Computed values

Task: estimate the r2SCAN+U+rVV10 and HSE06 result for CuMn$_5$O$_{12}$ [C2/m, No. 12] (remark: has imaginary modes).
Answer: electronic permittivity 8.11, refractive index 2.85, birefringence 1.446, reflectance below the gap 0.231, electronic polarisability 31.4 Å³ per formula unit and highest polar longitudinal frequency 692 cm-1

Q: What does r2SCAN+U give for Ba$_3$NiNb$_2$O$_9$ [P$\bar{3}$m1, No. 164]?
A: The rms displacement along one axis at 298 K (Ba) is 0.076 Å, the rms displacement along one axis at 298 K (Ni) is 0.066 Å, the rms displacement along one axis at 298 K (Nb) is 0.056 Å and the rms displacement along one axis at 298 K (O) is 0.082 Å.

Q: What does r2SCAN give for a dilute Mn solute in ErPdAs [Pnma] (remark: it replaces Er; 4f moments left out)?
A: The heat of solution at saturation is 0.63 eV, the change of volume is -5.6 Å³ per solute atom and the solute moment is 4.3 μB.

Q: What does r2SCAN with HSE06 band edges give for the Ge self-interstitial (Ge$_\text{i}$) in SrGeO$_3$ [P$\bar{1}$, No. 2] (remark: further charges may be stable)?
A: The zero phonon line (electron capture at charge +4) is 3.49 eV, the relaxation energy (electron capture at charge +4) is 1.72 eV, the mean phonon energy (electron capture at charge +4) is 36 meV, the lower bound on the Huang Rhys factor (electron capture at charge +4) is 47.7 and the emission peak if radiative (electron capture at charge +4) is 1.77 eV.

Q: What does r2SCAN give for InIrSe$_3$ [R$\bar{3}$, No. 148]?
A: The r2SCAN gap without the coupling is 0.33 eV.

Q: What does HSE06 give for SrPtCuZn [R3m, No. 160]?
A: The elastic Debye temperature is 216.0 K.

Task: estimate the r2SCAN result for La2EuH8 [Immm].
Answer: site moments (Eu) 6.58 μB

Task: estimate the r2SCAN result for MgAu5Zn [P4/mmm].
Answer: energy of formation -0.28 eV per atom

Q: What does r2SCAN+rVV10 give for amorphous SiB$_{0.639}$ (mass density 2.450 g cm⁻³) (remark: a learned potential made the glass)?
A: The harmonic heat capacity (100 K) is 0.275 J/(g K), the harmonic heat capacity (150 K) is 0.461 J/(g K), the harmonic heat capacity (200 K) is 0.613 J/(g K), the harmonic heat capacity (250 K) is 0.731 J/(g K), the harmonic heat capacity (300 K) is 0.820 J/(g K) and the harmonic heat capacity (400 K) is 0.938 J/(g K).

Q: What does r2SCAN+rVV10 with HSE06 band edges give for a Sb-on-Sn substitution (Sb$_\text{Sn}$) in Ba$_3$SnTeS$_4$ [Cmcm, No. 63] (remark: further charges may be stable)?
A: The zero phonon line (hole capture at charge -1) is 1.52 eV, the relaxation energy (hole capture at charge -1) is 0.75 eV, the mean phonon energy (hole capture at charge -1) is 24 meV, the lower bound on the Huang Rhys factor (hole capture at charge -1) is 31.6, the classical barrier to nonradiative capture (hole capture at charge -1) is 0.20 eV and the emission peak if radiative (hole capture at charge -1) is 0.77 eV.

Task: estimate the r2SCAN+U result for Sr$_2$FeRhO$_6$ [R$\bar{3}$, No. 148].
Answer: absorption of a small sphere in water (400 to 700 nm) 9.6 μm²/μm³ and absorption of a small sphere in water (700 to 1350 nm) 6.0 μm²/μm³

Q: What does r2SCAN give for Ta$_2$VC$_2$ [C2/m, No. 12]?
A: The elastic constant (C44) is 109 GPa, the elastic constant (C55) is 152 GPa, the elastic constant (C66) is 134 GPa, the elastic constant (C15) is -3.7 GPa, the elastic constant (C25) is 10.5 GPa and the elastic constant (C35) is -9.1 GPa.

Task: estimate the r2SCAN result for CaO2 [Pna21].
Answer: bulk modulus 101 GPa

Q: What does r2SCAN give for MgNi3Sn2 [P6/mmm]?
A: The shear modulus is 44.3 GPa, the Young's modulus is 117 GPa, the Poisson ratio is 0.32, the density is 7.25 g/cm³, the hydrostatic bulk modulus is 108 GPa and the universal anisotropy index is 0.74.

Task: estimate the r2SCAN result for Ba10(PO4)6S [P-3].
Answer: gap slope with pressure 11.1 meV/GPa, calculated gap slope with log volume -0.73 eV, calculated least direct gap slope with log volume -0.73 eV and hydrostatic bulk modulus 65.8 GPa

Q: What does r2SCAN give for SnB4O7 [Pmn21]?
A: The rms displacement along one axis at 0 K (Sn) is 0.039 Å, the rms displacement along one axis at 0 K (B) is 0.049 Å and the rms displacement along one axis at 0 K (O) is 0.049 Å.

Q: What does r2SCAN give for Sr5Ti2N6 [P-1]?
A: The mean Bader charge (Sr) is 1.43 e, the mean Bader charge (Ti) is 1.90 e and the mean Bader charge (N) is -1.83 e.

Q: What does r2SCAN give for Ta$_2$MnFe$_3$ [R$\bar{3}$m, No. 166]?
A: The resistivity times mean free path along worst axis is 12.6 ×10⁻¹⁶ Ω m² and the spin polarisation of current is -24 %.

Task: estimate the r2SCAN with HSE06 band edges result for a Cl-on-O substitution (Cl$_\text{O}$) in Ge$_3$O$_4$ [P4$_2$/mbc, No. 135] (8g site at (0.33, 0.83, 0.25), under growth conditions most favorable to the defect).
Answer: formation energy with Fermi level in mid gap 2.20 eV

Q: What does r2SCAN+rVV10 give for K$_5$CuPoO$_2$ [P4/mmm, No. 123]?
A: The rms displacement along one axis at 0 K (K) is 0.065 Å, the rms displacement along one axis at 0 K (Cu) is 0.049 Å, the rms displacement along one axis at 0 K (Po) is 0.041 Å and the rms displacement along one axis at 0 K (O) is 0.068 Å.

Q: What does r2SCAN+U give for Sr3LaMn4O12 [P-42m]?
A: The density is 5.99 g/cm³.

Task: estimate the HSE06+SOC result for electrons in Sb2S3 [P21/m].
Answer: highest power factor over relaxation time (300 K) 13 ×10¹⁰ W/(m K² s), highest power factor over relaxation time (600 K) 30 ×10¹⁰ W/(m K² s) and highest power factor over relaxation time (900 K) 46 ×10¹⁰ W/(m K² s)

Q: What does r2SCAN with HSE06 band edges give for a Ca-on-Tb substitution (Ca$_\text{Tb}$) in TbPO$_4$ [I4$_1$/amd, No. 141] (remark: further charges may be stable)?
A: The unpaired electrons outside 4f shells (charge 0) is 1 and the unpaired electrons outside 4f shells (charge -1) is 0.00.

Task: estimate the r2SCAN result for CaPd2Al9 [I41/amd].
Answer: unscreened plasma energy of free electrons 3.47 eV, least unscreened plasma energy over polarisations 2.88 eV, lowest plasmon 15.74 eV, plasmonic quality −ε1/ε2 at 633 nm 0.47, sunlight absorbed by an opaque piece 29 % and daylight through a 10 nm film 15 %